Calculated properties

Within r2SCAN meta-GGA, La<sub>2</sub>YO<sub>4</sub>Br (P4/mmm, no. 123) is found to have a total spin moment per formula unit of 0.00 μB. Within r2SCAN meta-GGA, Ca<sub>3</sub>IrSi<sub>3</sub> (Imm2, no. 44) is found to have a magnetic moment of 0.00 μB/formula unit. Within r2SCAN meta-GGA, YCuZn<sub>2</sub>Te<sub>4</sub> (R3m, no. 160) is found to have a magnetic moment per formula unit of 0.00 μB. Ca<sub>2</sub>Ni<sub>3</sub>O<sub>5</sub> (Immm, no. 71) was studied in r2SCAN meta-GGA (remark: another spin order may be lower), where its total magnetic moment equals 4.57 μB per formula unit. chalcopyrite CuGaSe2 (I-42d) was studied in r2SCAN meta-GGA, where its magnetic moment equals 0.00 μB per formula unit. Li<sub>2</sub>GaVO<sub>4</sub> (P-1, no. 2) was studied in r2SCAN+U, where its total magnetic moment equals 0.00 μB/formula unit. Within r2SCAN meta-GGA, KRu<sub>2</sub>Ge<sub>2</sub> (Fddd, no. 70) is found to have a magnetic moment per formula unit of 0.00 μB. Within rev-vdW-DF2, Hg<sub>3</sub>PoF<sub>6</sub> (P1, no. 1) is found to have a magnetic moment of 0.00 μB per formula unit. Within DFT (PBEsol), TbPdAl<sub>5</sub> (P4/mmm, no. 123) (remark: another spin order may be lower) is found to have a net magnetic moment of 5.71 μB/formula unit. Within r2SCAN meta-GGA, CaPdP2O7 (Imma) is found to have a magnetic moment of 0.00 μB per formula unit. Within DFT (PBE), LiMgAuSn (F-43m, no. 216) is found to have a magnetic moment per formula unit of 0.00 μB. GdBiO3 (P31m) was studied in r2SCAN meta-GGA (remark: the magnetic order is undecided), where its net magnetic moment equals 2.33 μB/formula unit.